DFT results

r2SCAN meta-GGA predicts that Cd2SeTe (space group P3m1) has a wavenumber of the lowest-lying optical phonon at the Brillouin zone centre (negative if imaginary) of 30.57 cm⁻¹, a mean coefficient of linear thermal expansion at T = 300 K of 4.992 ppm/K, a CTE perpendicular to c at 300 K of 6.132 ppm/K, a linear expansion coefficient α∥c at 300 K of 2.712 ppm/K, a Grüneisen parameter at 300 K of 0.538 and a Cp(300 K) of 97.24 J/(mol K).